Calculated properties

Task: estimate the r2SCAN meta-GGA result for ScIn (P4/mmm).
Answer: magnetic moment per atom 0.0 μB/atom

Task: estimate the BEEF-vdW result for AlLaPd (P-6m2, hexagonal) (in the LaPdGa lattice).
Answer: computed band gap 0.0 eV

Task: estimate the HSE06+SOC result for P₄Sr₃ (Fdd2, orthorhombic).
Answer: a-axis Seebeck coefficient αa (undoped, T = 900 K) -234 μV K⁻¹, intrinsic Seebeck coefficient along the b axis at 900 K -632 μV K⁻¹ and Sc (undoped, 900 K) -422 μV K⁻¹

Q: What does r²SCAN+SOC give for In₄MnPd₅ (P4/mmm, tetragonal)?
A: The net spin magnetization is 0.30 T.

Q: What does HSE06 hybrid DFT give for F₈Mn₂Pb (I-42m, tetragonal)?
A: The computed smallest valence-to-conduction band separation at the same k-point is 3.71 eV and the bandgap calculated with spin–orbit coupling (SOC) is 3.61 eV.

Q: What does r²SCAN+rVV10 give for a (0001) slab of O₂Pd (P-3m1, trigonal)?
A: The γ_surf is 0.2 J m⁻².

Task: estimate the r2SCAN meta-GGA result for Al₂GaNb (I-4m2, tetragonal).
Answer: computed band gap 0.0 eV

Task: estimate the r2SCAN meta-GGA result for HfZrBiAs (P-6m2).
Answer: Fermi-level density of states 0.26 per eV per atom

Q: What does r2SCAN meta-GGA give for Cu₂ZnZr (Fm-3m, cubic)?
A: The abs. cross section per particle volume (small sphere in water, 400–700 nm) is 17 μm²/μm³ and the abs. cross section per particle volume (small sphere in water, 700–1350 nm) is 6.5 μm²/μm³.

Q: What does r2SCAN meta-GGA give for a (0001) slab of F₃₀GeNa₆Th₇ (R-3, rhombohedral) (remark: may be polar)?
A: The γ_surf is 0.6 J m⁻².

Task: estimate the r²SCAN+rVV10 result for Ag(111) grown on Cu(110), lattice match 3.
Answer: work of separation per unit area 2.68 J m⁻², shortest distance across the interface 2.55 Å and contact potential Vc -0.0533 eV

Q: What does r²SCAN+rVV10 give for a two-layer Nb₂SiTe₄ slab?
A: The interfacial normal stiffness is 50.1 GPa/nm, the interlayer shear stiffness is 15.4 GPa/nm and the interlayer gap between outermost atomic planes is 3.43 Å.

Q: What does r2SCAN meta-GGA give for LaPt2Al2 (I4/mmm)?
A: The intraband plasma frequency is 5.69 eV, the Fermi-surface rms average of vF is 6.20 ×10⁵ m/s, the product of resistivity and mean free path is 9.91 ×10⁻¹⁶ Ω m², the plasma frequency along the direction where it is lowest is 3.97 eV, the largest principal value of ωp is 6.38 eV and the ρλ product along the best axis is 7.84 ×10⁻¹⁶ Ω m².

Q: What does r2SCAN meta-GGA give for Al₂CaO₁₆Si₆ (P1, triclinic)?
A: The V/N is 14 Å³/atom.

Q: What does GGA-PBEsol give for Er₆In₂N (Fm-3m, cubic) (in the La₆In₂N lattice) (remark: doubtful)?
A: The N(E) within ~0.2 eV of EF is 4.250 states/eV per atom.

Task: estimate the r²SCAN+rVV10 result for AcCl₆Na₂Rb (R3, rhombohedral).
Answer: V/N 29 Å³/atom